CaTaIr2 (P4/mmm) / r²SCAN / computed SOC-corrected band gap: 0.00 eV